monoclinic Y$_{4}$FeSb in #15 by DFT-r2SCAN -> total magnetic moment 0.00 μB per formula unit
cubic Pd$_{3}$In$_{3}$Ga$_{4}$ in #229 by r²SCAN+rVV10 -> net magnetic moment 0.00 μB per formula unit
rhombohedral rubidium azide in #166 by r²SCAN+rVV10 -> total moment μ$_{tot}$ 0.00 μB per formula unit
hexagonal Ho$_{2}$Tl in #194 by DFT-PBE (remark: 4f moments left out) -> net moment per formula unit 0.43 μB
monoclinic NaMnBrF$_{2}$ in #11 by r²SCAN+U -> net moment 0.00 μB/formula unit
monoclinic CuMnBr$_{6}$ in #12 by r²SCAN+U+rVV10 -> magnetic moment 2.0 μB per formula unit
Tm2SiO5 in P21/c by DFT-r2SCAN (remark: 4f moments left out) -> magnetic moment per formula unit 0.00 μB
rhombohedral MgPdF$_{6}$ in #148 by PBE0 -> net moment per formula unit 0.00 μB
monoclinic Ni$_{2}$Ru in #12 by DFT-r2SCAN -> net magnetic moment 1.28 μB/formula unit
Lu2Fe3Co in R-3m by DFT-PBE -> magnetic moment 6.51 μB per formula unit
tetragonal Mn$_{4}$Ir$_{2}$Zn$_{2}$C in #123 by DFT-r2SCAN -> total spin moment 13.53 μB/formula unit
tetragonal TiCoPdIn in #129 by v2-sregTM (remark: another spin order may be lower) -> magnetic moment 0.65 μB/formula unit
tetragonal TaNb$_{5}$Fe$_{2}$ in #139 by DFT-PBEsol (remark: another spin order may be lower) -> magnetic moment per formula unit 1.11 μB
rhombohedral BaMn(BO$_{3}$)$_{2}$ in #148 by r²SCAN+rVV10 -> net moment 0.00 μB/formula unit
CsAu3In6 in R-3m by DFT-r2SCAN -> magnetic moment per formula unit 0.00 μB
Ti4CoSe8 in C2/m by DFT (LDA) -> magnetic moment per formula unit 0.95 μB
orthorhombic MgZrSe$_{3}$ in #70 by r²SCAN+rVV10 -> net moment per formula unit 0.00 μB
tetragonal MnCu$_{2}$Zn in #123 by BEEF-vdW -> net magnetic moment 0.00 μB per formula unit
Dy2Sc in P63/mmc by optB86b-vdW (remark: 4f moments left out) -> total magnetic moment 0.00 μB per formula unit
FeSeI in Pmn21 by r²SCAN+rVV10 -> magnetic moment 0.00 μB/formula unit
CoCu3 in P63/mmc by SCAN (remark: another spin order may be lower) -> total magnetic moment 1.68 μB per formula unit
monoclinic AgCuSiTe$_{3}$ in #9 by DFT-r2SCAN -> total magnetic moment 0.00 μB per formula unit
rhombohedral CdAl$_{4}$As$_{4}$S in #160 by r²SCANh -> magnetic moment 0.00 μB per formula unit
orthorhombic Na$_{2}$CdS$_{2}$ in #72 by r²SCAN+rVV10 -> net moment m per formula unit 0.00 μB
SbBO3 in Pna21 by r²SCAN+D4 -> magnetic moment 0.00 μB per formula unit
rhombohedral CuZn$_{4}$O$_{5}$ in #160 by BLYP -> net moment m per formula unit 0.01 μB
PuSb in Fm-3m by PBEsol+SOC (remark: other calculations of this phase find no net moment) -> net moment per formula unit 4.66 μB
monoclinic La$_{2}$Tc$_{3}$O$_{9}$ in #15 by DFT-HSE06 -> net magnetic moment 0.00 μB per formula unit
monoclinic CsCu$_{2}$Sb in #12 by vdW-DF3-opt2 -> total moment μ$_{tot}$ 0.00 μB per formula unit
monoclinic Sr$_{2}$RuO$_{5}$ in #12 by DFT-r2SCAN -> total moment μ$_{tot}$ 0.00 μB per formula unit
NdNi4Cu in Cmmm by DFT-r2SCAN (remark: 4f moments left out; the magnetic order is undecided) -> magnetic moment per formula unit 0.80 μB
monoclinic Y$_{3}$Cu$_{3}$O$_{7}$ in #8 by DFT-r2SCAN (remark: the magnetic order is undecided) -> magnetic moment 0.00 μB/formula unit